Ta4AlW5 in P4/mmm was studied in TPSS, where its V/N equals 16.4 A^3/atom.
IrFe2Hf3 in P4/mmm, No. 123 was studied in r2SCAN meta-GGA, where its V/N equals 16.2 A^3/atom.